Simulation summary

With DFT (PBEsol), we obtain for tetragonal silicon disulfide ((001) in-plane biaxial strain of -4.5%, no out-of-plane cell relaxation) an average in-plane stress (σxx + σyy)/2 (tensile > 0) of -2.917 GPa.
Calculations on trigonal HfVS4 (P-3m1, no. 164) (-2.4% (0001) biaxial strain) with rev-vdW-DF2 yield an average in-plane stress (σxx + σyy)/2 (tensile > 0) of -4.138 GPa.
With DFT (PBEsol), we obtain for sphalerite (zinc sulfide) (-0.8% (001) biaxial strain) (remark: doubtful) an average in-plane stress (σxx + σyy)/2 (tensile > 0) of -0.974 GPa.